DFT results

orthorhombic SnSe [Pnma], +3.6% shear strain between [100] and [010] by rev-vdW-DF2 -> strong optical absorption onset E<sub>onset</sub> at 10 μm⁻¹ 1.257 eV, reflectivity R(λ = 589 nm) 52.89 %, refractive index at a wavelength of 589 nm 4.928, extinction coefficient κ (λ = 589 nm) 2.588, refractive index at a wavelength of 193 nm 0.919, extinction coefficient κ (λ = 193 nm) 1.853; vs experiment: unstrained SnSe (Pnma): refractive index = 3.8 (at 589 nm)
CaYAl [P6<sub>3</sub>/mmc] by DFT-r2SCAN -> wavelength of the reflectance dip 420 nm, reflectance at the dip 42 %
HgCd7Te8 [F-43m], Te on Hg's site by DFT-HSE06 (remark: further charges may be stable) -> (2+/+) level relative to the valence band maximum 0.24 eV, (2+/+) level's depth below the conduction band minimum 1.04 eV, (+/0) level relative to the valence band maximum 0.36 eV, (+/0) level's depth below the conduction band minimum 0.91 eV
HgC<sub>3</sub>NH<sub>4</sub>Cl<sub>2</sub> [P-1] by r2SCAN+rVV10 -> convex hull distance ΔE<sub>hull</sub> 227 meV per atom, cohesive energy per atom 3.99 eV per atom, theoretical density 3.63 g/cm³, heat of formation with spin-orbit effects included -0.291 eV per atom
rutile SnO2 [P42/mnm], +3% biaxial strain in the (100) plane, other dimensions held by DFT-r2SCAN -> effective mass of electrons 0.18 m_e; vs experiment: unstrained SnO2 (P42/mnm): electron mass = 0.3 m_e (density-of-states)
PuRu<sub>3</sub>B<sub>2</sub> [P6/mmm] by MS-PBEl -> magnetic moment 0.67 μB per atom
SrPtAl<sub>2</sub>Ge [I4mm] by DFT-r2SCAN -> average Bader volume of Sr 17.9 Å^3, average Bader volume of Pt 35.4 Å^3, average Bader volume of Al 8.8 Å^3, average Bader volume of Ge 29.8 Å^3
KLaTeS [R3m] by r2SCAN+rVV10 shifted to the HSE06 gap -> calculated blueshift of the absorption onset from the bandgap 0.56 eV, energy at which direct absorption first reaches 10 per micrometre 3.02 eV, direct contribution to the absorption coefficient at 589 nm 0.00 per μm, ideal PCE at 0.5 μm absorber thickness (direct transitions only) 4.5 %